r2SCAN+rVV10 predicts that La8GeSb3Te4 in R-3m has a DOS at EF with SOC of 0.42 per eV per atom.